{"compound": "Ag2ZnSnS4 (silver zinc tin sulfide)", "space_group": "No. 121", "system": "(Ag_Zn + Zn_Ag) defect complex, charge: 0", "method": "DFT (r2SCAN)", "energy to exchange two nearby atoms [eV]": 0.38}
{"compound": "MgHgTe2", "space_group": "No. 160", "system": "(Hg_Mg + Mg_Hg) defect complex, charge: 0", "method": "r²SCAN+rVV10", "energy to exchange two nearby atoms [eV]": 0.02}